Calculated properties

With PET-OMat-S (machine-learned potential), we obtain for GaScO3 in No. 140 a unit-cell volume of 213.3 Å³ and a number of atoms in the cell of 20.
With GGA-PBEsol, we obtain for AlBN2 in No. 115 a unit-cell volume of 32.27 Å³ and a number of formula units Z of 1.
Calculations on Tl2AuMg3Gd3 in No. 189 with r²SCAN yield a unit-cell volume (9 atoms) of 224.2 Å³.
Calculations on SiAsSe in No. 52 with HSE06+D3 yield a unit-cell volume (24 atoms) of 551.0 Å³.
With HSE, we obtain for PtSi2 in Cmce a unit-cell volume of 367.7 Å³ and a number of atoms in the cell of 24.
With r²SCAN, we obtain for Ag6La2Ca in No. 191 a unit-cell volume of 220.2 Å³ and a number of atoms in the cell of 9.
With r²SCAN, we obtain for Cu6LaCa2 in No. 74 a unit-cell volume of 676.4 Å³ and a number of atoms in the cell of 36.
Calculations on AlGa5N4As2 in No. 156 with PET-MAD-S 1.6 (machine-learned potential) yield a unit-cell volume (12 atoms) of 174.4 Å³.
Calculations on C12H10As2Te2 in No. 1 with rVV10 (remark: doubtful: it relaxed to a cell whose proportions differ from the given one's by over 8%) yield a unit-cell volume (Z = 1) of 349.3 Å³.
With r²SCAN, we obtain for Sm-type lithium metal a unit-cell volume (hexagonal axes, 9 atoms) of 189.5 Å³.
Calculations on SiC2N4 in No. 224 with SCAN+rVV10 yield a unit-cell volume (Z = 2) of 290.9 Å³.
With LDA, we obtain for LAO (LaAlO3) in No. 140 a unit-cell volume of 210.9 Å³ and a number of atoms in the cell of 20.